Computed values

## tetragonal AgGa5 [#123]
r2SCAN results
energy above the hull (EAH): 125 meV atom⁻¹
cohesive energy of the solid: 2.72 eV per atom
DOS(EF): 0.37 per eV per atom
Sommerfeld constant without mass enhancement: 5.16 mJ/(mol K²)
theoretical density: 7.23 g/cc